DFT results

According to r2SCAN, Co3 Ru1 Sb8 (P2/m) has an E_above_hull of 43 meV per atom, a cohesive energy E_c of 3.53 eV/atom, a DOS at E_F of 0.20 per eV per atom, a bare Sommerfeld coefficient of 5.8 mJ/(mol K²), a density of 8.47 g/cm³ and a formation energy E_f calculated with spin–orbit coupling (SOC) of -0.120 eV/atom.